Calculations on FrSb2 (C2/m) with r2SCAN+rVV10 yield a unit cell volume (12 atoms) of 533.0 Å³.
With rev-vdW-DF2, we obtain for Na2MgGeS4 (I-4, #82) a unit cell volume of 379.8 Å³, a number of atoms in the cell of 16 and a volume per atom of 23.74 Å³.